First-principles data

According to HSE, a Ca3SiO(1 2 1) slab (#74) (2 Ca termination above Ca, from the bulk band edges) (remark: The ionisation energy lies outside the usual range, so it may be wrong) has a surface electron affinity (EA) of 1.1 eV.